Simulation summary

According to r2SCAN+rVV10, glassy Sn0.77Zr0.23O2 (remark: a learned potential made the glass) has a Born effective charge averaged over O atoms of -2.18 e, a Born effective charge averaged over Sn atoms of 4.18 e and a Born effective charge averaged over Zr atoms of 5.02 e.
According to r2SCAN+rVV10, glassy Sn0.79In0.21O1.9 (remark: a learned potential made the glass) has a Born effective charge averaged over In atoms of 3.44 e, a Born effective charge averaged over O atoms of -2.10 e and a Born effective charge averaged over Sn atoms of 4.12 e.
According to r2SCAN+rVV10, glassy Ta0.59Al0.41O2.09 (remark: a learned potential made the glass) has a Born effective charge averaged over Al atoms of 3.18 e, a Born effective charge averaged over O atoms of -2.15 e and a Born effective charge averaged over Ta atoms of 5.39 e.
At the r2SCAN+rVV10 level, glassy As0.43Sb0.18Se0.39 (remark: a learned potential made the glass) shows a Born effective charge averaged over As atoms of 0.42 e, a Born effective charge averaged over Sb atoms of 2.79 e and a Born effective charge averaged over Se atoms of -1.78 e.